DFT results

NbVRh₂ intermetallic [No. 123] by DFT (r2SCAN) -> DOS at EF 0.76 per eV per atom
amorphous Si4O5N2, B on Si's site by hybrid DFT (HSE06) (remark: this method missed its lab check in oxides; a learned potential made the glass; HSE06 spreads holes too much in silica; only 3 of 6 sites gave a value) -> σ of the vertical level E − EV over sites, q = -1 → 0 0.43 eV
cubic InSb (110)/cubic BeSe (110) junction by r2SCAN+rVV10 -> separation work 0.19 J/m^2, minimum atom–atom distance between film and substrate 3.49 Å, interface dipole potential step ΔV -0.13 eV
monolayer WSSe (S side down) on Y(10-10) by r2SCAN+rVV10 with HSE06 band edges (remark: the sheet didn't stay whole; this method failed a lab check: a barrier's change between two contacts, against spectra) -> n-type Schottky barrier height 0.834 eV, p-type Schottky barrier height 1.10 eV
RbSbO₂ [No. 15], (001) surface, 7.0 Å thick by r2SCAN+D3(BJ)-ATM -> surface electron affinity 2.04 eV
Hf₄Fe₃Ni intermetallic [No. 47] by DFT (r2SCAN) -> formation energy -0.20 eV atom⁻¹
Sc4Ru3In [P4/mmm] by DFT (r2SCAN) -> average volume per atom 17.6 Å3/atom
ZnRhF₅ (zinc rhodium fluoride) [No. 15] by r2SCAN with HSE06 band edges (remark: only lower bounds) -> EC − EF at the n-type dopability limit 1.11 eV
a-Al₀.₆₂Hf₀.₃₈OxNy (N/(N+O) = 0.19) by r2SCAN+rVV10 (remark: a learned potential made the glass; this method failed its lab check; its conductivities tend to be low) -> harmonic (Allen-Feldman) thermal conductivity at 100 K 0.364 W/m·K, harmonic (Allen-Feldman) thermal conductivity at 150 K 0.551 W/m·K, harmonic (Allen-Feldman) thermal conductivity at 200 K 0.703 W/m·K, harmonic (Allen-Feldman) thermal conductivity at 250 K 0.818 W/m·K, harmonic (Allen-Feldman) thermal conductivity at 400 K 1.02 W/m·K, harmonic (Allen-Feldman) thermal conductivity at 500 K 1.08 W/m·K
Pt₂AuGa₄ intermetallic [No. 12] by DFT (r2SCAN) -> bulk elastic modulus 124 GPa
NbSe₃ (niobium triselenide) [No. 63] by r2SCAN+rVV10 -> DOS at EF 0.28 per eV per atom
Co₃NiB₄ (cobalt nickel boride) [No. 6] by DFT (r2SCAN) -> elastic shear modulus 151 GPa, Young's modulus of elasticity 390 GPa, Poisson's ratio ν 0.29, ρ 7.56 g/cm³, hydrostatic bulk modulus 311 GPa, universal anisotropy factor AU 0.31